Calculated properties

SrCaSe2 (P4/nmm), Sr vacancy by HSE => (2+/1-) transition level above the valence band 0.63 eV, (2+/1-) transition level below the conduction band 2.36 eV, (1-/2-) double acceptor level above the valence band 0.65 eV, (1-/2-) double acceptor level below the conduction band 2.34 eV
amorphous Al42.86O42.86N14.29, germanium atom occupying an aluminum site (GeAl), avg. over sites by r²SCAN (remark: the same calculation in HSE06 failed its lab check in oxides; a learned potential made the glass) => (1+/0) donor level above the valence band 2.72 eV, (0/1-) acceptor level above the valence band 1.83 eV, (1+/1-) transition level above the valence band 2.28 eV
amorphous Ti33.33O66.67, copper atom occupying a titanium site (CuTi), avg. over sites by r²SCAN (remark: the same calculation in HSE06 failed its lab check; a learned potential made the glass) => (1-/2-) double acceptor level above the valence band 1.09 eV, (2-/3-) triple acceptor level above the valence band 2.56 eV
amorphous GeO2, Ru on Ge's site, mean over sites by r²SCAN (remark: the same calculation in HSE06 failed its lab check; a learned potential made the glass) => (2+/1+) double donor level above the valence band 0.31 eV, (1+/0) donor level above the valence band 1.65 eV, (0/1-) acceptor level above the valence band 3.23 eV, (1-/2-) double acceptor level above the valence band 4.52 eV
tetragonal ordered Mg0.5Hg0.25Zn0.25S (I-42m, #121), sulfur monovacancy (VS) by DD-RSH-CAM (remark: further charges may be stable) => (2+/0) transition level above the valence band 1.94 eV, (2+/0) transition level below the conduction band 1.58 eV
rhombohedral potassium bismuth sulfide (R-3m, #166), barium atom occupying a potassium lattice site (BaK) by r²SCAN+rVV10 with HSE06 band edges => (1+/0) donor level above the valence band 2.13 eV, (1+/0) donor level below the conduction band 0.00 eV
zircon-type yttrium arsenate, oxygen monovacancy (VO) by DD-RSH-CAM (remark: further charges may be stable) => (2+/0) transition level above the valence band 3.36 eV, (2+/0) transition level below the conduction band 4.79 eV
Cs3Tb2DyS6 (C2/m), Zr on Tb's site by HSE (remark: further charges may be stable; 4f levels left out) => (1+/0) donor level above the valence band 2.69 eV, (1+/0) donor level below the conduction band 0.30 eV
Sr2PO3N (Pnma), F on O's site, site 4c at 0.5 0.25 0.57 by HSE => (1+/1-) transition level above the valence band 3.16 eV, (1+/1-) transition level below the conduction band 2.09 eV
amorphous Si3N4, Ir on Si's site, mean over sites by r²SCAN (remark: the same calculation in HSE06 failed its lab check in oxides; a learned potential made the glass) => (1+/0) donor level above the valence band 0.38 eV, (0/1-) acceptor level above the valence band 1.17 eV, (1-/2-) double acceptor level above the valence band 2.25 eV, (2-/3-) triple acceptor level above the valence band 2.62 eV, (1-/3-) transition level above the valence band 2.44 eV
orthorhombic strontium hexafluorozirconate (Cmme, #67), interstitial fluorine (F_i) by HSE => (1+/0) donor level above the valence band 0.32 eV, (1+/0) donor level below the conduction band 8.40 eV, (0/1-) acceptor level above the valence band 2.88 eV, (0/1-) acceptor level below the conduction band 5.84 eV
scheelite-type KTcO4 (I41/a), O vacancy by HSE (remark: further charges may be stable) => (2+/1+) double donor level above the valence band 1.61 eV, (2+/1+) double donor level below the conduction band 3.16 eV, (1+/0) donor level above the valence band 2.83 eV, (1+/0) donor level below the conduction band 1.94 eV